Calculated properties

Zr impurity on the Ni site at the interface between NiSi0.5Ge0.5(010) and Si0.5Ge0.5(001), 0.81×10¹⁴ atoms/cm² by DFT-r2SCAN (remark: another sort of site lies lower; an idealized interface; this method failed its lab check) => segregation energy (from the interior of NiSi0.5Ge0.5) -1.22 eV, shift of the electron barrier (doped less clean) -0.08 eV
Al_Si substitutional impurity at the CoSi2(111)∥Si(111) interface, type-B orientation, 1.95×10¹⁴ atoms/cm² by DFT-HSE06 (remark: the contact is strongly strained; an idealized interface; the same calculation in r2SCAN failed its lab check) => segregation energy (from the interior of Si) -1.66 eV, segregation energy (from the interior of CoSi2) -0.53 eV, partition energy (inside CoSi2 less inside Si) -1.13 eV
B in place of Al, Ga or In at the interface of In0.5Al0.5P on In0.5Ga0.5P(001), 0.78×10¹⁴ per cm² by DFT-r2SCAN => segregation energy (from the interior of In0.5Ga0.5P) -0.01 eV, segregation energy (from the interior of In0.5Al0.5P) -0.09 eV, shift of the band offsets (In0.5Al0.5P less In0.5Ga0.5P) 0.00 eV
interfacial C occupying As or P lattice sites in the In0.5Ga0.5As/InP(001) heterostructure, 1.43×10¹⁴ atoms/cm² by DFT-HSE06 => segregation energy (from the interior of InP) -0.26 eV, segregation energy (from the interior of In0.5Ga0.5As) 0.09 eV, partition energy (inside In0.5Ga0.5As less inside InP) -0.35 eV
interfacial Mn occupying Al or Ga lattice sites in the Al0.25Ga0.75As/GaAs(001) heterostructure, 1.56×10¹⁴ atoms/cm² by DFT-r2SCAN => segregation energy (from the interior of GaAs) 0.02 eV, segregation energy (from the interior of Al0.25Ga0.75As) -0.02 eV, partition energy (inside Al0.25Ga0.75As less inside GaAs) 0.03 eV
Si→Se substitution at the PtSi(001)/Si(001) junction interface, 0.84×10¹⁴ atoms/cm² by DFT-r2SCAN (remark: the reference site may not be converged; an idealized interface; this method failed its lab check) => segregation energy (from the interior of Si) -1.95 eV, segregation energy (from the interior of PtSi) -2.55 eV, partition energy (inside PtSi less inside Si) 0.60 eV
Al substituting for Ga at the Pt(311)/GaN(10-10) interface, 2.02×10¹⁴ atoms/cm² by DFT-r2SCAN (remark: an idealized interface; this method failed its lab check on Si and Ge) => segregation energy (from the interior of GaN) -0.07 eV, shift of the electron barrier (doped less clean) 0.03 eV
substitutional N on Ge or Si sites at the Ge/Si(110) interface, 1.59×10¹⁴ atoms/cm² by DFT-r2SCAN (remark: another sort of site lies lower) => segregation energy (from the interior of Si) -0.17 eV, segregation energy (from the interior of Ge) -0.58 eV, partition energy (inside Ge less inside Si) 0.40 eV
As-doped PdGe(001)/Ge(111) interface (As on Ge site), 1.2×10¹⁴ atoms/cm² by DFT-HSE06 (remark: the reference site may not be converged; an idealized interface; the same calculation in r2SCAN failed its lab check) => segregation energy (from the interior of Ge) -1.01 eV, segregation energy (from the interior of PdGe) -0.60 eV, partition energy (inside PdGe less inside Ge) -0.41 eV
fluorine interstitial defect at the interface formed by Si0.75Ge0.25 on the (110) face of silicon, 0.6×10¹⁴ atoms/cm² by DFT-r2SCAN (remark: the alloy is an ordered stand-in) => segregation energy (from the interior of Si) -0.07 eV, segregation energy (from the interior of Si0.75Ge0.25) 0.01 eV
Si→In substitution at the NiSi2(001)/Si(001) junction interface, 1.69×10¹⁴ atoms/cm² by DFT-HSE06 (remark: an idealized interface; the same calculation in r2SCAN failed its lab check) => segregation energy (from the interior of Si) -1.04 eV, segregation energy (from the interior of NiSi2) -0.23 eV, partition energy (inside NiSi2 less inside Si) -0.81 eV, shift of the electron barrier (doped less clean) -0.05 eV
As in place of Ge or Si at the interface of Si0.5Ge0.5 on Si(110), 0.6×10¹⁴ per cm² by DFT-r2SCAN (remark: the alloy is an ordered stand-in) => segregation energy (from the interior of Si) -0.01 eV, segregation energy (from the interior of Si0.5Ge0.5) 0.03 eV
tungsten substitution for nickel at the NiSi(100)/Si(111) interface, 1.3×10¹⁴ atoms/cm² by DFT-r2SCAN (remark: the contact is strongly strained; an idealized interface; this method failed its lab check) => segregation energy (from the interior of NiSi) -0.72 eV
yttrium substitution for titanium at the TiSi(101)/Si(001) interface, 0.84×10¹⁴ atoms/cm² by DFT-r2SCAN (remark: another sort of site lies lower; an idealized interface; this method failed its lab check) => segregation energy (from the interior of TiSi) -0.35 eV, shift of the electron barrier (doped less clean) -0.03 eV
Si0.75Ge0.25 on (001) Si with Sn substitution for either Ge or Si at the interface, 0.42×10¹⁴ atoms/cm² by DFT-r2SCAN (remark: the alloy is an ordered stand-in) => segregation energy (from the interior of Si) -0.02 eV, segregation energy (from the interior of Si0.75Ge0.25) -0.01 eV, shift of the band offsets (Si0.75Ge0.25 less Si) 0.00 eV
P substituting for Ge at the interface between GeO2 and the Ge(001) substrate, 1.55×10¹⁴ atoms/cm² by DFT-HSE06 (remark: a nearly equal site gives another shift; an idealized interface; this method failed its lab check) => segregation energy (from the interior of Ge) -1.65 eV, potential step from the dopant (rise of GeO2's bands against Ge's) -1.29 eV